Computed values

With r2SCAN, we obtain for RhFeZrSc [P4mm] a states at the Fermi level of 0.30 per eV per atom. With r2SCAN, we obtain for Sr2Ag3In4Ge [P-4m2] a states at the Fermi level of 0.40 per eV per atom. With r2SCAN, we obtain for CoTi10As5 [I422] a states at the Fermi level of 0.67 per eV per atom. With r2SCAN, we obtain for Cu7Pd [Fm-3m] a states at the Fermi level of 0.26 per eV per atom. With r2SCAN, we obtain for MgFe2B6 [Immm] a states at the Fermi level of 0.12 per eV per atom. With r2SCAN, we obtain for Cr3V [Immm] a states at the Fermi level of 0.64 per eV per atom. Calculations on Ca3Ga8 [Immm] with r2SCAN yield a states at the Fermi level of 0.32 per eV per atom. With r2SCAN, we obtain for Zr3Mn8In [P3m1] a states at the Fermi level of 0.67 per eV per atom.